Calculated properties

At the DFT-r2SCAN level, europium dicarbide [I4/mmm] shows a dNN(C–C) of 1.27 angstrom and a NN Eu–C separation of 2.64 angstrom.
According to r2SCAN+rVV10, Rb4OTe [Cmcm] has a NN Rb–O separation of 2.54 angstrom and a NN Rb–Te separation of 3.69 angstrom.
According to DFT-r2SCAN, Hf2CoNi9 [P4/mmm] has a NN Co–Ni separation of 2.46 angstrom, a dNN(Ni–Ni) of 2.46 angstrom and a NN Hf–Ni separation of 2.58 angstrom.
At the DFT-r2SCAN level, Sc3Ir4Al8 [Fm-3m] shows a NN Ir–Al separation of 2.52 angstrom and a NN Sc–Ir separation of 2.60 angstrom.